Simulation summary

## MgPd5P (P4/mmm), neutral Mg vacancy, Mg-rich
r2SCAN meta-GGA results
energy of formation: 3.64 eV